First-principles data

According to r²SCAN+rVV10, cadmium silicon arsenide (110) on a sodium yttrium sulfide (0001) substrate has a work of separation of 0.28 J/m², a shortest distance across of 2.64 Å and an interface dipole of 1.59 eV. According to r²SCAN+rVV10, I-4 ZnGa2Se4(100) on Pm-3m SrTiO3(100) has a work of separation of 0.319 J/m², a shortest distance across of 3.01 Å and an interface dipole of 0.685 eV. According to r²SCAN+rVV10, AlInN₂(100) [wurtzite (11-20)] on a barium tungstate (001) substrate has a work of separation of 1.91 J/m², a shortest distance across of 1.85 Å and an interface dipole of 1.23 eV. According to r²SCAN+rVV10, InGaP₂(001) [zincblende (100)] on a lanthanum disilicate (001) substrate, coincidence cell 2 has a work of separation of 0.794 J/m², a shortest distance across of 1.92 Å and an interface dipole of 1.23 eV. According to r²SCAN+rVV10, P6/mmm TaB2(0001) on R-3c Al2O3(0001) (remark: this method failed a lab check: work of separation) has a work of separation of 1.45 J/m². According to r²SCAN+rVV10, P-3m1 CaCd2As2(0001) on P63/mmc WS2(0001) has a work of separation of 0.47 J/m², a shortest distance across of 2.89 Å and an interface dipole of -0.72 eV. According to r²SCAN+rVV10, P63mc InN(10-10) on P63/mmc BN(0001) has a work of separation of 0.496 J/m², a shortest distance across of 1.64 Å and an interface dipole of 0.218 eV. According to r²SCAN+rVV10, tin(100) on an AlInN₂(100) [wurtzite (11-20)] substrate (remark: this method failed a lab check: work of separation) has a work of separation of 1.43 J/m². At the r²SCAN+rVV10 level, Fm-3m BaO(100) on Pnnm RuAs2(101) shows a work of separation of 0.89 J/m², a shortest distance across of 1.89 Å and an interface dipole of -3.13 eV. At the r²SCAN+rVV10 level, SrCaGe(001) on a rhombohedral alumina(0001) substrate shows a work of separation of 2.03 J/m², a shortest distance across of 2.35 Å and an interface dipole of 1.25 eV. At the r²SCAN+rVV10 level, tantalum trisulfide (102̄) on a dihafnium silicide (101) substrate shows a work of separation of 2.31 J/m², a shortest distance across of 2.18 Å and a contact potential of 1.24 eV. According to r²SCAN+rVV10, lanthanum zirconate (110) on a cesium azide (112) substrate has a work of separation of 0.515 J/m², a shortest distance across of 2.38 Å and an interface dipole of 0.836 eV.